Simulation summary

* Ge2Ru3V (P-3m1, trigonal), double counting: fixed, bands: r2scan, kelvin: 600: r2SCAN+DMFT at 600 K with a fixed double counting DMFT magnetic-ion character of the band-edge states (lesser of the two edge values, 0 if there is no gap or a broad band defines it) 0.00 %
* CaNbO3 (Pnma), double counting: following, bands: r2scan, kelvin: 600: r2SCAN+DMFT at 600 K DMFT magnetic-ion character of the band-edge states (lesser of the two edge values, 0 if there is no gap or a broad band defines it) 0.00 %, DMFT quasiparticle weight Z 0.74
* B2 MnZn: r2SCAN+DMFT at 600 K with a fixed double counting DMFT magnetic-ion character of the band-edge states (lesser of the two edge values, 0 if there is no gap or a broad band defines it) 0.00 %, DMFT average long-lived local moment per Mn atom 3.03 Bohr magnetons
* B2CoTa2 (P4/mbm, tetragonal), double counting: fixed, bands: pbesol, kelvin: 600: PBEsol+DMFT at 600 K with a fixed double counting DMFT magnetic-ion character of the band-edge states (lesser of the two edge values, 0 if there is no gap or a broad band defines it) 0.00 %
* D03 Fe3Ni, double counting: fixed, bands: r2scan, kelvin: 600: r2SCAN+DMFT at 600 K with a fixed double counting DMFT magnetic-ion character of the band-edge states (lesser of the two edge values, 0 if there is no gap or a broad band defines it) 0.00 %, DMFT average long-lived local moment per Fe atom 1.95 Bohr magnetons
* AlMn4Ti3 (P4/mmm, tetragonal), double counting: fixed, bands: pbesol, kelvin: 600: PBEsol+DMFT at 600 K with a fixed double counting DMFT magnetic-ion character of the band-edge states (lesser of the two edge values, 0 if there is no gap or a broad band defines it) 0.00 %
* Cu3Ni4O12Zr (Im-3, cubic), double counting: fixed, bands: r2scan, kelvin: 600: r2SCAN+DMFT at 600 K with a fixed double counting DMFT magnetic-ion character of the band-edge states (lesser of the two edge values, 0 if there is no gap or a broad band defines it) 0.00 %
* C3Fe2V2 (C2/m, monoclinic), double counting: fixed, bands: r2scan, kelvin: 600: r2SCAN+DMFT at 600 K with a fixed double counting DMFT magnetic-ion character of the band-edge states (lesser of the two edge values, 0 if there is no gap or a broad band defines it) 0.00 %
* Fe7Ni5 (Cmmm, orthorhombic): r2SCAN+DMFT at 600 K with a fixed double counting DMFT magnetic-ion character of the band-edge states (lesser of the two edge values, 0 if there is no gap or a broad band defines it) 0.00 %, DMFT average long-lived local moment per Fe atom 1.88 Bohr magnetons
* Fe8Sc4V2Zr (I4_1/a, tetragonal), double counting: fixed, bands: pbesol, kelvin: 600: PBEsol+DMFT at 600 K with a fixed double counting DMFT magnetic-ion character of the band-edge states (lesser of the two edge values, 0 if there is no gap or a broad band defines it) 0.00 %
* B4MgMn (Pbam, orthorhombic), double counting: fixed, bands: r2scan, kelvin: 600: r2SCAN+DMFT at 600 K with a fixed double counting DMFT magnetic-ion character of the band-edge states (lesser of the two edge values, 0 if there is no gap or a broad band defines it) 0.00 %
* Co4Fe5 (I4/mmm, tetragonal): PBEsol+DMFT at 600 K with a fixed double counting DMFT magnetic-ion character of the band-edge states (lesser of the two edge values, 0 if there is no gap or a broad band defines it) 0.00 %, DMFT average long-lived local moment per Fe atom 2.13 Bohr magnetons
* MnTa2Ti (F-43m, cubic), double counting: fixed, bands: r2scan, kelvin: 600: r2SCAN+DMFT at 600 K with a fixed double counting DMFT magnetic-ion character of the band-edge states (lesser of the two edge values, 0 if there is no gap or a broad band defines it) 0.00 %
* CoN2Ti2 (P4/nmm, tetragonal), j: 0.3, double counting: fixed, bands: r2scan, kelvin: 600: r2SCAN+DMFT at 600 K with J = 0.3 eV and a fixed double counting DMFT magnetic-ion character of the band-edge states (lesser of the two edge values, 0 if there is no gap or a broad band defines it) 0.00 %
* Ge2Mo (Pnma, orthorhombic): r2SCAN+DMFT at 600 K with a fixed double counting DMFT magnetic-ion character of the band-edge states (lesser of the two edge values, 0 if there is no gap or a broad band defines it) 0.00 %
* N8Ti7W (Fm-3m, cubic): PBEsol+DMFT at 600 K with a fixed double counting DMFT magnetic-ion character of the band-edge states (lesser of the two edge values, 0 if there is no gap or a broad band defines it) 0.00 %
* Mn2AlSn3Si3 (Cmmm): PBEsol+DMFT at 600 K with a fixed double counting DMFT magnetic-ion character of the band-edge states (lesser of the two edge values, 0 if there is no gap or a broad band defines it) 0.00 %
* Sr7Tc8O24 (P-4m2), double counting: following, bands: r2scan, kelvin: 600: r2SCAN+DMFT at 600 K DMFT magnetic-ion character of the band-edge states (lesser of the two edge values, 0 if there is no gap or a broad band defines it) 0.00 %
* CMn2Zn2 (P-3m1, trigonal), double counting: fixed, bands: r2scan, kelvin: 600: r2SCAN+DMFT at 600 K with a fixed double counting DMFT magnetic-ion character of the band-edge states (lesser of the two edge values, 0 if there is no gap or a broad band defines it) 0.00 %
* NbN (Fm-3m): PBEsol+DMFT at 600 K with a fixed double counting DMFT magnetic-ion character of the band-edge states (lesser of the two edge values, 0 if there is no gap or a broad band defines it) 0.00 %
* B2CaCoRu2 (Cmmm, orthorhombic), double counting: fixed, kelvin: 600: r2SCAN+DMFT at 600 K with a fixed double counting DMFT magnetic-ion character of the band-edge states (lesser of the two edge values, 0 if there is no gap or a broad band defines it) 0.00 %
* MnNb2Pd (I4/mmm, tetragonal), j: 0.85, double counting: fixed, bands: r2scan, kelvin: 600: r2SCAN+DMFT at 600 K with J = 0.85 eV and a fixed double counting DMFT magnetic-ion character of the band-edge states (lesser of the two edge values, 0 if there is no gap or a broad band defines it) 0.00 %
* Zr4CoPd4Sn4 (P-43m), double counting: fixed, bands: r2scan, kelvin: 600: r2SCAN+DMFT at 600 K with a fixed double counting DMFT magnetic-ion character of the band-edge states (lesser of the two edge values, 0 if there is no gap or a broad band defines it) 0.00 %
* FeGe3Ni2 (Pnma, orthorhombic), double counting: fixed, bands: r2scan, kelvin: 600: r2SCAN+DMFT at 600 K with a fixed double counting DMFT magnetic-ion character of the band-edge states (lesser of the two edge values, 0 if there is no gap or a broad band defines it) 0.00 %